Computed values

Q: What does SevenNet-l3i5 (machine-learned potential) give for the strontium mercury arsenide Sr$_2$Hg$_2$As$_3$ (space group C2/m)?
A: The volume is 27 Å³ per atom.

Q: What does r2SCAN+U give for calcite-type VBO3 (space group R-3c) (at 300 K)?
A: The median free path (heat carriers) is 43 nm, the median speed (heat carriers) is 4.5 km/s and the median lifetime (heat carriers) is 9.1 ps.

Q: What does r2SCAN meta-GGA give for HfZrTiPd$_4$As$_4$ (space group Pm)?
A: The elastic constant (C11) is 182 GPa, the elastic constant (C12) is 106 GPa, the elastic constant (C13) is 90.1 GPa, the elastic constant (C22) is 198 GPa, the elastic constant (C23) is 110 GPa and the elastic constant (C33) is 246 GPa.

Task: estimate the r2SCAN+rVV10 result for non-crystalline SiC:H (36 at.% Si, 29 at.% C and 35 at.% H, 2.078 g/cm3) (remark: a learned potential made the glass).
Answer: Cahill-Pohl minimum thermal conductivity at 300 K 1.5 W/(m K), Cahill-Pohl minimum thermal conductivity at high temperature 2.0 W/(m K), longitudinal speed of sound 7.87 km/s and transverse speed of sound 4.82 km/s

Task: estimate the HSE06 hybrid DFT result for the (010) surface of PtSnS (space group Pca21) (ending in S over Pt, from the bulk band edges).
Answer: surface electron affinity 5.0 eV

Task: estimate the r2SCAN+rVV10 result for the bismuth scandium selenide BiScSe$_2$ (space group R-3m).
Answer: resistivity times mean free path along worst axis 944 ×10⁻¹⁶ Ω m²

Q: What does r2SCAN+rVV10 with HSE06 band edges give for tellurium on the tin site (TeSn) in SnGeTe$_2$ (space group R3m) (at the allowed chemical potentials that minimize its formation energy) (remark: further charges may be stable)?
A: The formation energy with Fermi level in mid gap is 0.17 eV.

Q: What does r2SCAN meta-GGA give for a (10-10) slab of zinc oxide ZnO (space group P6$_3$mc) (terminated by half a layer of ZnO, with ZnO beneath)?
A: The surface energy is 1.5 J/m².

Q: What does r2SCAN meta-GGA give for a Pb$_3$Ir gate on amorphous ZrO$_2$ (remark: a learned potential made the glass; this method failed a lab check: effective work function on HfO₂)?
A: The effective work function is 4.13 eV.

Q: What does PET-OMAD-S (machine-learned potential) give for SrZnGa2 (space group Cmcm)?
A: The volume is 20 Å³ per atom.

Task: estimate the r2SCAN meta-GGA result for the barium gallium nitride Ba$_3$GaN$_3$ (space group P6$_3$/m) (at a temperature of 300 K).
Answer: frequency below which heat is carried in 100 nm grains (50%) 48 cm-1 and frequency below which heat is carried in 100 nm grains (90%) 223 cm-1

Q: What does r2SCAN shifted to the HSE06 gap give for LiSiB (space group F-43m)?
A: The direct absorption at 589 nm is 0.00 per μm and the efficiency of an ideal solar cell 0.5 μm thick by direct absorption is 0.3 %.

Q: What does MACE-MPA-0 (machine-learned potential) give for galena (PbS) (uniaxial [110] strain of -0.5%)?
A: The lowest optical phonon at the zone centre (negative if imaginary) is 21.13 cm⁻¹.

Task: estimate the r2SCAN meta-GGA result for Fe6O7F5 (space group Pm).
Answer: Curie Weiss temperature -1180 K

Q: What does r2SCAN meta-GGA give for the zinc beryllium sulfide ZnBeS$_2$ (space group I-42d)?
A: The electron Frohlich coupling is 0.706, the electron polaron binding is 38 meV, the electron polaron mass is 0.45 m_e, the hole Frohlich coupling is 1.03, the hole polaron binding is 56 meV and the mean longitudinal polar phonon is 53 meV.

Task: estimate the r2SCAN meta-GGA result for Mn2FeSi (space group Pmmm).
Answer: interband ε2 (3 eV) 15 and interband ε2 (5 eV) 8.9

Q: What does r2SCAN meta-GGA give for the La-Pd-Zn compound La$_3$Pd$_3$Zn (space group Cmcm)?
A: The electrons per atom (filled shells, Zn 3d) is 10 and the band centre from the Fermi level (filled shells, Zn 3d) is -7.31 eV.

Q: What does r2SCAN meta-GGA give for the chromium manganese nitride CrMn$_3$N (space group Pmn2$_1$)?
A: The magnetic moment is 0.1 μB per atom.

Q: What does r2SCAN meta-GGA give for the tantalum cobalt germanide TaCoGe (space group F-43m) (remark: without LO-TO splitting)?
A: The highest zone-center phonon is 284 cm⁻¹.

Q: What does r2SCAN+rVV10 give for Y$_6$GeAs$_2$Te$_3$ (space group C2/m)?
A: The shear modulus is 47.0 GPa, the Young's modulus is 116 GPa, the Poisson ratio is 0.23, the density is 5.86 g/cm³, the hydrostatic bulk modulus is 72.5 GPa and the universal anisotropy index is 0.85.

Q: What does r2SCAN meta-GGA give for Ca2NiRh4Sb3 (space group P-4m2)?
A: The mean Bader charge (Ca) is 1.44 e, the mean Bader charge (Ni) is 0.01 e, the mean Bader charge (Rh) is -0.78 e and the mean Bader charge (Sb) is 0.08 e.

Task: estimate the r2SCAN with HSE06 band edges result for F on O's site in KNaLaNbO5 (space group P4/nmm) (site 8j at 0.02 0.02 0.68, in the growth that favours it most) (remark: further charges may be stable).
Answer: formation energy with Fermi level at valence band top (charge +1) -3.10 eV and formation energy with Fermi level at valence band top (charge -1) 6.17 eV

Task: estimate the vdW-DF-cx result for C15 ZrMo2 (space group Fd-3m).
Answer: bulk modulus 202 GPa
When ZrMo2 (Fd-3m) is measured, the bulk modulus is 200.4 GPa (C15 Laves, polycrystal, sample with 5% Mo, corrected for porosity, ultrasonic pulse-echo).

Task: estimate the r2SCAN meta-GGA result for In2Mg (space group C2/m).
Answer: volume 24 Å³ per atom

Task: estimate the HSE06 hybrid DFT result for non-crystalline Si–Ta–O (24.7 at.% Si, 7.4 at.% Ta and 67.9 at.% O) (remark: a learned potential made the glass).
Answer: calculated gap with tail states 5.43 eV

Q: What does r2SCAN meta-GGA give for MgNb4Ir5 (space group P4/mmm)?
A: The nearest neighbours (Nb–Ir) is 2.71 Å and the nearest neighbours (Mg–Ir) is 2.73 Å.

Q: What does r2SCAN meta-GGA give for the hafnium zirconium nickel germanide Hf$_2$ZrNi$_4$Ge$_4$ (space group Immm)?
A: The quadrupole coupling size (Zr) is 6.30 MHz, the highest NQR line (Zr) is 1.88 MHz, the field gradient Vzz (Ni) is 0.87 ×10²¹ V/m², the field gradient's asymmetry (Ni) is 0.43, the quadrupole coupling size (Ni) is 3.40 MHz and the highest NQR line (Ni) is 1.75 MHz.

Q: What does r2SCAN+U give for melilite-type Sr$_2$CoGe$_2$O$_7$?
A: The quadrupole coupling size (Co) is 24.0 MHz, the highest NQR line (Co) is 5.15 MHz, the field gradient Vzz (Ge) is 9.29 ×10²¹ V/m², the field gradient's asymmetry (Ge) is 0.81, the quadrupole coupling size (Ge) is 44.0 MHz and the highest NQR line (Ge) is 6.94 MHz.

Task: estimate the PET-OMat-S (machine-learned potential) result for a manganese-for-hafnium substitution (MnHf) in Mg-Hf-Pd compound MgHfPd$_2$ (space group Fm-3m) (substituted fraction x = 1/8).
Answer: substitution energy 0.9 eV

Q: What does r2SCAN meta-GGA give for PtAu5 (space group Cmmm)?
A: The states at the Fermi level is 0.34 per eV per atom.

Q: What does MACE-MPA-0 (machine-learned potential) give for a germanium-for-phosphorus substitution (GeP) (site 5 of 6) in TaNb$_3$AsP$_3$ (space group Cm) (substituted fraction x = 1/12)?
A: The substitution energy is 1.4 eV.

Task: estimate the r2SCAN+U result for the manganese fluoride MnF$_3$ (space group C2/c) (remark: without scattering by spins).
Answer: lattice thermal conductivity along a at 300 K by the Boltzmann equation in r2SCAN+U 4.56 W/(m K), lattice thermal conductivity along b at 300 K by the Boltzmann equation in r2SCAN+U 3.27 W/(m K), lattice thermal conductivity along c at 300 K by the Boltzmann equation in r2SCAN+U 5.07 W/(m K), lattice thermal conductivity in its best direction at 300 K by the Boltzmann equation in r2SCAN+U 5.55 W/(m K) and mean lattice thermal conductivity with one isotope of each element at 300 K by the Boltzmann equation in r2SCAN+U 4.46 W/(m K)